Simulation summary

| Compound | Space group | Functional | Remark | Result |
|---|---|---|---|---|
| MnCaF₆ | Fm3̄m, No. 225 | r2SCAN+U | - | magnetic moment 0.00 μB per formula unit |
| IrBa₃O₆ | C2/m, No. 12 | DFT (LDA) | other calculations of this phase find no net moment | magnetic moment per formula unit 2.10 μB |
| MgLi₂Si | P6₃mc, No. 186 | DFT-r2SCAN | - | net moment per formula unit 0.00 μB |
| SmTlS₂ | R3̄m, No. 166 | r2SCAN+rVV10 | 4f moments left out | magnetic moment 0.00 μB/formula unit |
| Rb2AgTaS4 | Fddd | DFT-HSE06 | - | net moment 0.00 μB/formula unit |
| Sn₂PdLa₅ | Pbam, No. 55 | DFT-r2SCAN | - | total spin moment per formula unit 0.00 μB |
| Ir₁₆Mn₁₀P₃ | I4/mmm, No. 139 | DFT-r2SCAN | - | magnetic moment 0.00 μB per formula unit |
| IrCo₂Zr₅ | I4/mcm, No. 140 | DFT-r2SCAN | - | magnetic moment 0.00 μB/formula unit |